Calculated properties

Within r²SCAN+rVV10, half-Heusler NbIrGe (F-43m) is found to have a net moment of 0.00 μB per atom.
MoSrF6 (P312) ((11-20) biaxial strain, ε = +1.6%) was studied in HLE17, where its net moment equals 0.25 μB per atom.
LaPrFe2Ge6 (Pmn21) (2 + 2 superlattice) was studied in PBEsol, where its net moment equals 0.18 μB per atom.
GaNbO4 (C2/m) was studied in r2SCAN, where its net moment equals 0.00 μB per atom.